First-principles data

compound  space group  system  observed  theory  calculated band-gap energy [eV]
Be4NaP3  Cmcm, #63  -  -  r²SCAN+rVV10  0.94
zincblende BeSe  F-43m, #216  -2.25% biaxial strain parallel to (001)  unstrained BeSe (F-43m): band gap 4.0 eV  HSE06@PBE  3.19
AgSrO2  P4/mmm, #123  -  -  r²SCANh  0.00
B4 MgSe  -  at p = 6 GPa  MgSe (zinc blende, F-43m) at ambient pressure: band gap 4.05 eV (300 K)  DFT (LDA)  2.92
ordered In0.5Ga0.5S  R3m, #160  two-dimensional crystal, 2L  -  DFT (LDA)  1.54
CuCaLi3N2  Imma, #74  -  -  hybrid DFT (HSE06)  1.17
2H-PbI2  P-3m1  -  band gap 2.4 eV (approximate)  DD-RSH-CAM with spin-orbit coupling  2.53
CeH2P2O6  P-3m1, #164  -  -  hybrid DFT (HSE06)  3.24
CaTl2GeTe4  I-42m, #121  -  -  hybrid DFT (HSE06)  0.71
SrClO5I  Cm, #8  -  -  GW (G0W0@r²SCAN)  5.20
WMgEuSrO6  F-43m, #216  -  -  DFT (r2SCAN)  0.39
TaTiCN  P4/mmm, #123  cell parameters taken from TiHfCN  -  DFT (PBEsol)  0.00